At the r2SCAN, harmonic, at constant volume level, Pd$_2$GaSn (P6$_3$/mmc, hexagonal) shows a r²SCAN-calculated harmonic lattice heat capacity C$_v$ at 298 K of 96.4 J/(mol K).
At the r2SCAN, harmonic, at constant volume level, WNiB$_2$ (P2$_1$/m, monoclinic) shows a r²SCAN-calculated harmonic lattice heat capacity C$_v$ at 298 K of 74.0 J/(mol K).